DFT (PBEsol) gives B2NP in P3m1 (remark: without LO-TO splitting) a top zone-centre optical mode of 964 cm^-1.

HSE06 hybrid DFT gives Tl3SbSe3 in P2_13 a calculated minimum direct band gap of 1.68 eV.